We ran PBE+D3(BJ) on In$_4$Al$_3$GaS$_4$Se$_4$ (space group Pm, #6) and found that its unit-cell volume (16 atoms) is 403.7 Å³.

When Rb$_2$KInBr$_4$ (space group P2/m, #10) is calculated with r2SCAN+rVV10+SOC, the cell volume V (Z = 1) is 301.0 Å³.